Calculated properties

## rhombohedral RbRa2Ni2F9 (R3m, rhombohedral)
r2SCAN+U results
vib. entropy (50 K): 45 J/(mol K)
vib. entropy (100 K): 137 J/(mol K)
vib. entropy (200 K): 301 J/(mol K)
vib. entropy (298 K): 420 J/(mol K)
vib. entropy (600 K): 650 J/(mol K)
vib. entropy (1000 K): 825 J/(mol K)

## monoclinic VAs2O7 (P21, monoclinic)
r2SCAN+U results
vib. entropy (50 K): 14 J/(mol K)
vib. entropy (100 K): 46 J/(mol K)
vib. entropy (200 K): 117 J/(mol K)
vib. entropy (298 K): 180 J/(mol K)
vib. entropy (600 K): 321 J/(mol K)
vib. entropy (1000 K): 440 J/(mol K)

## orthorhombic Sr4AlTaO8 (Cmmm, orthorhombic)
r²SCAN results
vib. entropy (50 K): 20 J/(mol K)
vib. entropy (100 K): 81 J/(mol K)
vib. entropy (200 K): 207 J/(mol K)
vib. entropy (298 K): 309 J/(mol K)
vib. entropy (600 K): 525 J/(mol K)
vib. entropy (1000 K): 697 J/(mol K)

## monoclinic Na3Y2ScSe6 (C2/m, monoclinic)
r2SCAN+rVV10 results
vib. entropy (50 K): 43 J/(mol K)
vib. entropy (100 K): 149 J/(mol K)
vib. entropy (200 K): 319 J/(mol K)
vib. entropy (298 K): 431 J/(mol K)
vib. entropy (600 K): 635 J/(mol K)
vib. entropy (1000 K): 787 J/(mol K)

## monoclinic RuSbO4 (P21/c, monoclinic)
r²SCAN results
vib. entropy (50 K): 3.0 J/(mol K)
vib. entropy (100 K): 18.0 J/(mol K)
vib. entropy (200 K): 58.8 J/(mol K)
vib. entropy (298 K): 97.2 J/(mol K)
vib. entropy (600 K): 184.2 J/(mol K)
vib. entropy (1000 K): 256.8 J/(mol K)

## Hf3ZrO8 (P-1)
r²SCAN results
vib. entropy (50 K): 12 J/(mol K)
vib. entropy (100 K): 49 J/(mol K)
vib. entropy (200 K): 139 J/(mol K)
vib. entropy (298 K): 220 J/(mol K)
vib. entropy (600 K): 397 J/(mol K)
vib. entropy (1000 K): 542 J/(mol K)

## rhombohedral PdIrF6 (R-3, rhombohedral)
r²SCAN results
vib. entropy (50 K): 21.6 J/(mol K)
vib. entropy (100 K): 63.2 J/(mol K)
vib. entropy (200 K): 140.8 J/(mol K)
vib. entropy (298 K): 202.4 J/(mol K)
vib. entropy (600 K): 328.0 J/(mol K)
vib. entropy (1000 K): 427.2 J/(mol K)

## wurtz-stannite Cu2FeSiS4
r²SCAN results
vib. entropy (50 K): 22.4 J/(mol K)
vib. entropy (100 K): 69.6 J/(mol K)
vib. entropy (200 K): 156.8 J/(mol K)
vib. entropy (298 K): 222.4 J/(mol K)
vib. entropy (600 K): 352.0 J/(mol K)
vib. entropy (1000 K): 451.2 J/(mol K)

## cubic Na4Al3Ge3O12I (P-43n, cubic)
r²SCAN results
vib. entropy (50 K): 51 J/(mol K)
vib. entropy (100 K): 150 J/(mol K)
vib. entropy (200 K): 336 J/(mol K)
vib. entropy (298 K): 488 J/(mol K)
vib. entropy (600 K): 821 J/(mol K)
vib. entropy (1000 K): 1095 J/(mol K)

## AgBiOTe (P4/nmm)
r²SCAN results
vib. entropy (50 K): 34.8 J/(mol K)
vib. entropy (100 K): 76.8 J/(mol K)
vib. entropy (200 K): 133.2 J/(mol K)
vib. entropy (298 K): 169.6 J/(mol K)
vib. entropy (600 K): 237.6 J/(mol K)
vib. entropy (1000 K): 288.0 J/(mol K)

## Dy2Ti2O7 (Fd-3m)
r²SCAN results
vib. entropy (50 K): 30 J/(mol K)
vib. entropy (100 K): 75 J/(mol K)
vib. entropy (200 K): 165 J/(mol K)
vib. entropy (298 K): 243 J/(mol K)
vib. entropy (600 K): 409 J/(mol K)
vib. entropy (1000 K): 543 J/(mol K)

## orthorhombic strontium zirconate (SrZrO3) (Pnma, orthorhombic)
r²SCAN results
vib. entropy (50 K): 8.0 J/(mol K)
vib. entropy (100 K): 30.5 J/(mol K)
vib. entropy (200 K): 77.0 J/(mol K)
vib. entropy (298 K): 115.0 J/(mol K)
vib. entropy (600 K): 193.0 J/(mol K)
vib. entropy (1000 K): 254.5 J/(mol K)
lab value: standard entropy 115.1 J/(mol K) (298 K)

## Sr2CoInO5 (Cmc21)
r2SCAN+U results
vib. entropy (50 K): 16.2 J/(mol K)
vib. entropy (100 K): 56.7 J/(mol K)
vib. entropy (200 K): 142.2 J/(mol K)
vib. entropy (298 K): 211.5 J/(mol K)
vib. entropy (600 K): 353.7 J/(mol K)
vib. entropy (1000 K): 464.4 J/(mol K)